Calculated properties

According to GGA-PBEsol, hexagonal ScTiNi in P$\bar{6}$2m, hexagonal has a volume of the unit cell (Z = 3) of 146.9 Å³.